Q: What does DFT (PBE) give for MnVO$_3$ in No. 148?
A: The conventional cell volume (hexagonal axes) is 309.4 Å³, the number of formula units Z is 6 and the volume per atom is 10.31 Å³.

Q: What does r2SCAN meta-GGA give for KHg$_2$InO$_4$ in No. 12?
A: The unit cell volume is 293.3 Å³ and the number of atoms in the cell is 16.